When R-3 Ba2BiSbO6(10-11) on Imma MgB7(001) is calculated with r²SCAN+rVV10 with HSE06 band edges, the valence offset (film less substrate) is -1.12 eV.
When Sr2Cu6P3 (P-62m) is calculated with r2SCAN, the interband ε2 (3 eV) is 12 and the interband ε2 (5 eV) is 6.2.